Computed values

## Li8Te3O (Pm-3m)
PBE results
remark: doubtful: the cell and its end members may not have kept one structure
energy of mixing from Li2O and Li2Te in the Fm-3m structure: 163.5 meV/atom